Calculated properties

BiK₂SbS₄ [P2/m] | r2SCAN+rVV10 shifted to the HSE06 gap | calculated onset above band gap 0.71 eV | onset of direct absorption at 10 per μm 2.95 eV | direct absorption at 589 nm 0.19 per μm | efficiency of an ideal solar cell 0.5 μm thick by direct absorption 11.7 %
Sr3Sm2UN6 [C2/m] | r2SCAN shifted to the HSE06 gap (remark: 4f levels left out) | calculated onset above band gap 0.06 eV | onset of direct absorption at 10 per μm 2.37 eV | direct absorption at 589 nm 0.00 per μm | efficiency of an ideal solar cell 0.5 μm thick by direct absorption 17.4 %
CrBeCs₂S₄ [Fddd] | r2SCAN+rVV10 shifted to the HSE06 gap | calculated onset above band gap 0.28 eV | onset of direct absorption at 10 per μm 2.66 eV | direct absorption at 589 nm 0.00 per μm | efficiency of an ideal solar cell 0.5 μm thick by direct absorption 12.4 %
PaOSI [R3m] | r2SCAN shifted to the HSE06 gap + SOC | calculated onset above band gap 0.14 eV | onset of direct absorption at 10 per μm 2.01 eV | direct absorption at 589 nm 12 per μm | efficiency of an ideal solar cell 0.5 μm thick by direct absorption 27.8 %
Pd₂BaF₆ [I4/mmm] | r2SCAN shifted to the HSE06 gap | calculated onset above band gap 0.00 eV | onset of direct absorption at 10 per μm 2.62 eV | direct absorption at 589 nm 0.00 per μm | efficiency of an ideal solar cell 0.5 μm thick by direct absorption 10.4 %
Bi₂PoSe₂ [R3m] | r2SCAN+rVV10 shifted to the HSE06 gap | calculated onset above band gap 0.25 eV | onset of direct absorption at 10 per μm 1.41 eV | direct absorption at 589 nm 56 per μm | efficiency of an ideal solar cell 0.5 μm thick by direct absorption 18.5 %
RhLa₆Ge₂S₁₄ [P1] | r2SCAN shifted to the HSE06 gap | calculated onset above band gap 0.77 eV | onset of direct absorption at 10 per μm 3.33 eV | direct absorption at 589 nm 0.34 per μm | efficiency of an ideal solar cell 0.5 μm thick by direct absorption 13.9 %
NpLiS₂ [I4₁/amd] | r2SCAN shifted to the HSE06 gap | calculated onset above band gap 0.11 eV | onset of direct absorption at 10 per μm 1.16 eV | direct absorption at 589 nm 14 per μm | efficiency of an ideal solar cell 0.5 μm thick by direct absorption 27.9 %